Crystal  Space group  Method  Width of the photon-energy range with hyperbolic dispersion [eV]  Mean imaginary part of the interband dielectric function from 800 to 2500 nm
Ti8C3O3N  R-3m  r2SCAN  0.00  36
CaRuPF  P4/nmm  r2SCAN  0.42  2.9